Calculated properties

Formula, System, Theory, Remark, Result
Sb-doped TiSi(010)/Si(110) interface (Sb on Si site), 0.8×10¹⁴ per cm², DFT (r2SCAN), the contact is strongly strained; an idealized interface; this method failed its lab check, interfacial segregation energy (Si bulk reference) -1.31 eV; impurity segregation energy (interface minus bulk TiSi) -2.28 eV
B-doped NiSi(010)/Si(001) interface (B on Si site), 1.69×10¹⁴ per cm², DFT (r2SCAN), an idealized interface; this method failed its lab check, interfacial segregation energy (Si bulk reference) -1.14 eV; impurity segregation energy (interface minus bulk NiSi) -1.42 eV; ΔE for impurity transfer (bulk Si → bulk NiSi) 0.28 eV; change in n-type Schottky barrier height (doped − undoped) 0.11 eV
nickel substitution for cobalt at the type B interface between CoSi₂(111) and Si(111), 0.65×10¹⁴ per cm², DFT (r2SCAN), the contact is strongly strained; an idealized interface; this method failed its lab check, impurity segregation energy (interface minus bulk CoSi₂) 0.53 eV